Simulation summary

1. ScCo₄Ga₃ in P4/mmm: r²SCAN bare conduction-electron plasma energy E_p 3.71 eV, minimum principal-axis bare plasma energy ħω_p,min 2.17 eV, lowest-energy plasmon 17.28 eV, solar absorptance of an opaque sample 49 %, daylight transmittance of a 10 nm film 24 %, width of the hyperbolic region 0.00 eV
2. CePuAl₄ in F4̄3m: r²SCAN bare conduction-electron plasma energy E_p 3.52 eV, lowest-energy plasmon 14.02 eV, −Re(ε)/Im(ε) at a wavelength of 633 nm 0.02, solar absorptance of an opaque sample 39 %, daylight transmittance of a 10 nm film 21 %, interband ε_2 averaged over 800–2500 nm 52